1. LaPd2SnSb [P4/nmm], 121Sb Mössbauer spectrum: r2SCAN isomer shift against InSb (Sb) 1.81 mm/s, quadrupole coupling (Sb) -2.00 mm/s, field gradient Vzz (Sb) 4.57 ×10²¹ V/m², field gradient's asymmetry (Sb) 0.00
2. Sr2Eu2SbAsO [I4mm], 121Sb Mössbauer spectrum: r2SCAN+rVV10 isomer shift against InSb (Sb) 1.70 mm/s, quadrupole coupling (Sb) 1.54 mm/s, field gradient Vzz (Sb) -3.50 ×10²¹ V/m², field gradient's asymmetry (Sb) 0.00
3. LaPdSb [P63mc], 121Sb Mössbauer spectrum: r2SCAN+rVV10 isomer shift against InSb (Sb) 1.92 mm/s, quadrupole coupling (Sb) 3.34 mm/s, field gradient Vzz (Sb) -7.62 ×10²¹ V/m², field gradient's asymmetry (Sb) 0.00
4. YZrSb [I4/mmm], 121Sb Mössbauer spectrum: r2SCAN+rVV10 isomer shift against InSb (Sb) 2.13 mm/s, quadrupole coupling (Sb) -1.00 mm/s, field gradient Vzz (Sb) 2.29 ×10²¹ V/m², field gradient's asymmetry (Sb) 0.00
5. Ba₃Sb₂ [P3̄m1], 121Sb Mössbauer effect: r2SCAN+rVV10 isomer shift against InSb (Sb) 1.11 mm/s, quadrupole coupling (Sb) 0.24 mm/s, field gradient Vzz (Sb) -0.54 ×10²¹ V/m², field gradient's asymmetry (Sb) 0.00
6. BaSbSn [P6̄m2], 121Sb Mössbauer effect: r2SCAN+rVV10 isomer shift against InSb (Sb) -1.60 mm/s, quadrupole coupling (Sb) 9.91 mm/s, field gradient Vzz (Sb) -22.6 ×10²¹ V/m², field gradient's asymmetry (Sb) 0.00
7. InO₆RaSbSr [F4̄3m], 121Sb Mössbauer effect: r2SCAN isomer shift against InSb (Sb) 8.44 mm/s, quadrupole coupling (Sb) 0.00 mm/s
8. Ca₄I₅Sb [C2/m], 121Sb Mössbauer effect: r2SCAN+rVV10 isomer shift against InSb (Sb) 1.73 mm/s, quadrupole coupling (Sb) -0.71 mm/s, field gradient Vzz (Sb) 1.62 ×10²¹ V/m², field gradient's asymmetry (Sb) 0.90